Simulation summary

r2SCAN predicts that AuGaCr₄S₈ (space group F4̄3m) (300 K) has a κ_lat of 4.5 W/(m·K), a kL (no isotope scattering) of 4.5 W/(m·K), a lattice thermal conductivity of a polycrystal with 100 nm grains of 2.7 W/(m·K), a thermal diffusivity α (lattice only) of 2.2 mm²/s, an isochoric volumetric heat capacity of 2.00 MJ/(m³ K) and a heat-capacity-weighted mean anharmonic linewidth relative to frequency (%) of 1.1.

r2SCAN predicts that ordered Mg₀.₂₅Cd₀.₇₅Ge₂ (space group R3̄m) has a formation enthalpy of 0.18 eV atom⁻¹.